γ-TiAl (space group P4/mmm) by GGA-PBEsol => B0 120 GPa; vs experimental value: TiAl (γ, P4/mmm): bulk modulus = 110 GPa (298 K)